{"compound": "Y3Ir2AuIn3", "space_group": "P-62m, no. 189", "method": "r2SCAN meta-GGA", "phonon energy at 50% accumulation of the 77 K electrical resistivity [meV]": 10}